- LiNbIrTl [F-43m, no. 216]: BEEF-vdW volume of the conventional unit cell (16 atoms) 267.2 Å³
- Li2CoGeO4 [P2/m, no. 10]: PET-OMat-S (machine-learned potential) volume of the conventional unit cell (8 atoms) 72.96 Å³, volume per atom 9.120 Å³
- K3Au [Pnma, no. 62]: r2SCAN+rVV10 volume of the conventional unit cell 717.8 Å³, number of formula units Z 4
- GaGeSe [R-3m, no. 166]: optB86b-vdW volume of the conventional unit cell (hexagonal axes) 442.8 Å³, number of formula units Z 6
- AuCuBi2O2Se2 [P-4m2]: LAK volume of the conventional unit cell (Z = 1) 155.4 Å³
- NaLa4Pd15 [R3m, no. 160]: r²SCAN volume of the conventional unit cell (hexagonal axes) 3398 Å³, number of atoms in the cell 180
- YScIn2N4 [Fmmm, no. 69]: GGA-PBE volume of the conventional unit cell (Z = 8) 840.7 Å³
- CoPd2Fe [P2/m, no. 10]: GGA-PBEsol volume of the conventional unit cell 51.98 Å³, number of atoms in the cell 4
- Sr2SnSiGe [Pm, no. 6]: PET-MAD-S 1.6 (machine-learned potential) volume of the conventional unit cell 138.6 Å³, number of atoms in the cell 5
- InScO3 [C2/m, no. 12]: MACE-MPA-0 (machine-learned potential) volume of the conventional unit cell 260.7 Å³, number of atoms in the cell 20
- kesterite AgCuZnSnSe4: r²SCAN volume of the conventional unit cell (Z = 2) 394.4 Å³, volume per atom 24.65 Å³
- YAuS2 [P2/m, no. 10]: GGA-PBEsol volume of the conventional unit cell 179.3 Å³, number of formula units Z 2
- Heusler Ni2CuSn: r²SCAN volume of the conventional unit cell (16 atoms) 207.0 Å³
- TiRe2Al [Fm-3m, no. 225]: r²SCAN volume of the conventional unit cell 232.8 Å³, number of formula units Z 4, volume per atom 14.55 Å³
- Ni2CrS4 [Cm, no. 8]: r²SCAN volume of the conventional unit cell 217.3 Å³, number of formula units Z 2
- W4Re3CN2 [P-6m2, no. 187]: r²SCAN volume of the conventional unit cell 121.8 Å³, number of formula units Z 1
- Ba2SiO4 (barium orthosilicate) [P21/m, no. 11]: r²SCAN volume of the conventional unit cell 248.5 Å³, number of atoms in the cell 14, volume per atom 17.75 Å³
- L12 PtNi3 [Pm-3m, no. 221]: GGA-PBEsol volume of the conventional unit cell 46.65 Å³, number of formula units Z 1
- Ta2BTe2 [P-3m1, no. 164]: r2SCAN+rVV10 volume of the conventional unit cell 102.6 Å³, number of atoms in the cell 5, volume per atom 20.51 Å³
- Cd4SeTe3 [Cmmm, no. 65]: LDA volume of the conventional unit cell 396.6 Å³, number of formula units Z 2, volume per atom 24.78 Å³
- rock-salt PbSe [Fm-3m]: LDA volume of the conventional unit cell 216.3 Å³, number of atoms in the cell 8, volume per atom 27.04 Å³
- Pb4S3Se [P4/mmm, no. 123]: GGA-PBEsol volume of the conventional unit cell (8 atoms) 210.7 Å³
- Hg3CdSe4 [Pmn21, no. 31]: r²SCAN volume of the conventional unit cell 470.6 Å³, number of atoms in the cell 16
- ZrSe2 (zirconium diselenide) [Pca21, no. 29]: GGA-PBEsol volume of the conventional unit cell (Z = 4) 269.8 Å³